cuprostibite (Cu2Sb) / PBE / unit cell volume (Z = 2): 100.1 Å³